ZrRuFeSn in F-43m by r2SCAN → unit cell volume (Z = 4) 254.0 Å³, volume per atom 15.88 Å³
Nb2RuCo3 in R-3m by PBEsol → unit cell volume (hexagonal axes) 233.9 Å³, number of formula units Z 3, volume per atom 13.00 Å³
YTi4Co5 in P4/mmm by r2SCAN → unit cell volume 143.9 Å³, number of formula units Z 1
Si3C2 in I-4m2 by SevenNet-0 (machine-learned potential) (remark: doubtful: it relaxed to a cell whose proportions differ from the given one's by over 8%) → unit cell volume 233.4 Å³, number of atoms in the cell 20